Computed values

C1 Hf1 [No. 156]
functional: PET-OMat-S (machine-learned potential)
unit cell volume (Z = 3): 98.19 Å³

Hf1 In1 N1 V1 [No. 164]
functional: MACE-MPA-0 (machine-learned potential)
unit cell volume: 121.4 Å³
number of atoms in the cell: 8
volume per atom: 15.17 Å³